[r2SCAN+rVV10] lithium lead bismuth chloride (LiPbBiCl₆) (P3̄1c): energy spacing of the two uppermost valence bands = 0.40 eV
[HSE06] amorphous O₀.₄₅₄₅Hf₀.₁₈₁₈Si₀.₁₈₁₈N₀.₁₈₁₈, F replacing O (FO) (remark: this method failed its lab check in oxides; a learned potential made the glass; the carrier often lies away from the defect): standard deviation over sites of the +1/0 transition level above the valence band edge = 0.27 eV